First-principles data

r2SCAN+U gives the double perovskite Sr2FeSbO6 (110) surface in P21/c, No. 14 a surface ionization energy of 4.02 eV.
HSE06 predicts that the Ga2Al3P3Sb2 (100) surface in Imm2, No. 44 (8.1 Å thick layer) has a surface ionization energy of 5.68 eV.
r²SCAN predicts that the Cu4Mo5O17 (001) surface in P-1, No. 2 (outermost layer Cu, subsurface O, a half layer of O and O, from the bulk band edges) has a surface ionization energy of 5.80 eV.
r2SCAN+rVV10 gives the NbIrS4 (013) surface in Pmn21, No. 31 (outermost layer S, subsurface S, NbS (out of Nb2S), a half layer of S, S, IrS (out of IrS2), Nb, S and Ir2S2, from the bulk band edges) a surface ionization energy of 5.88 eV.
r2SCAN+rVV10 gives the HgC4N3H5Cl2 (011) surface in P21/m, No. 11 (outermost layer H (out of NH2), subsurface HCl (out of HCl2), 2 C (out of C3N), HgCNH (out of HgC2N2H2), CN (out of C3N), 2 Cl (out of HCl2), NH (out of NH2) and H, from the bulk band edges) a surface ionization energy of 5.87 eV.
r2SCAN+rVV10 gives the Ho2PoS2 (011) surface in Immm, No. 71 (remark: 4f levels left out) a surface ionization energy of 5.54 eV.
HSE06 gives the vacancy-ordered double perovskite rubidium hexachloropalladate (111) surface (outermost layer RbCl3, subsurface Pd, from the bulk band edges) a surface ionization energy of 7.58 eV.
HSE06 predicts that the (010) surface of K3LiP2O7 in C2221 (ending in Li over half a plane of K and 2 O, from the bulk band edges) has a surface ionization energy of 5.81 eV.
HSE06 gives the SrBiMnFeO6 (11-20) surface in R3, No. 146 (outermost layer O, subsurface O and O, from the bulk band edges) a surface ionization energy of 6.96 eV.
r²SCAN gives the Ba3Si6O12N2 (10-10) surface in P-3, No. 147 (outermost layer Si, subsurface O, from the bulk band edges) a surface ionization energy of 6.18 eV.
HSE06 predicts that the cubic double perovskite strontium magnesium tungstate (100) surface (outermost layer MgWO4, subsurface Sr2O2, from the bulk band edges) has a surface ionization energy of 6.90 eV.
HSE06 predicts that the C12H8MnN4S2 (110) surface in C2/c, No. 15 (outermost layer 2 H (out of C3H2NS), subsurface 2 C, C2H2, CNS, H, H, CH, C3NS (out of C3H2NS) and C, from the bulk band edges) has a surface ionization energy of 5.34 eV.
r2SCAN+rVV10 gives the BaPdS2 (110) surface in Cmcm, No. 63 a surface ionization energy of 3.44 eV.
r²SCAN gives the AgTi4(PO4)6 (001) surface in P-1, No. 2 (outermost layer Ti (out of TiO2), subsurface 2 O (out of TiO2) and O, from the bulk band edges) a surface ionization energy of 8.49 eV.
HSE06 gives the (110) surface of Zr3WN6 in Cmc21 (ending in N over ZrN, from the bulk band edges) a surface ionization energy of 5.92 eV.
r²SCAN gives the SrV2O5 (101) surface in Pmmn, No. 59 a surface ionization energy of 3.94 eV.
r²SCAN predicts that the LiErSe2 (0001) surface in R-3m, No. 166 (outermost layer a half layer of Li, subsurface Se, from the bulk band edges) (remark: 4f levels left out) has a surface ionization energy of 4.57 eV.
HSEsol gives the (010) surface of monoclinic wolframite-type CuWO4 in P2/c (5.5 Å film) (remark: not the ground state) a surface ionization energy of 8.31 eV.
r2SCAN+rVV10 predicts that the Ba2GeAs2 (11-1) surface in P21/c, No. 14 (outermost layer As, subsurface Ba, from the bulk band edges) has a surface ionization energy of 3.09 eV.
r²SCAN predicts that the CaFeO2 (10-14) surface in R-3m, No. 166 has a surface ionization energy of 2.21 eV.
HSE06 gives the BaDy2NiO5 (010) surface in Immm, No. 71 (outermost layer 2 O, subsurface BaDy2NiO, from the bulk band edges) (remark: 4f levels left out) a surface ionization energy of 6.18 eV.
HSE06 predicts that the chalcopyrite CuBSe2 (110) surface in I-42d, No. 122 (9.3 Å thick layer) has a surface ionization energy of 5.81 eV.
optPBE-vdW gives a 2D sheet of VSCl in C2/m, No. 12 (1 monolayer) a surface ionization energy of 5.52 eV.
HSE06 predicts that the BaCaGa4O8 (100) surface in Imm2, No. 44 (outermost layer O, subsurface Ga2O2, from the bulk band edges) has a surface ionization energy of 7.75 eV.
r2SCAN+rVV10 gives the Cs4TlSbCl12 (112) surface in I41/amd, No. 141 (outermost layer Cs2Cl6, subsurface TlSb, from the bulk band edges) a surface ionization energy of 6.54 eV.
r²SCAN predicts that the (001) surface of Sr2YSbO6 in P21/c (ending in O over 2 Sr, from the bulk band edges) has a surface ionization energy of 4.63 eV.
r²SCAN predicts that the Ge7Si25 (010) surface in P1, No. 1 (outermost layer Ge2Si6, subsurface Ge2Si6 and GeSi7, from the bulk band edges) has a surface ionization energy of 5.02 eV.
r²SCAN gives the (100) surface of β-Ga2O3 in C2/m (ending in O over GaO, from the bulk band edges) a surface ionization energy of 7.29 eV.
r²SCAN predicts that the (101) surface of BeGeAs2 in I-42d (ending in half a plane of As over Be, from the bulk band edges) has a surface ionization energy of 4.72 eV.
optPBE-vdW gives the monoclinic zirconia (110) surface (7.3 Å thick layer) a surface ionization energy of 6.31 eV.
r²SCAN gives the Ca5Ge3O11 (100) surface in P-1, No. 2 (outermost layer 2 O, subsurface Ca (out of CaGe), Ge (out of CaGe) and 2 O, from the bulk band edges) a surface ionization energy of 6.25 eV.
r²SCAN predicts that the NaPTeO5 (10-1) surface in P-1, No. 2 (outermost layer Na, subsurface O, from the bulk band edges) has a surface ionization energy of 4.98 eV.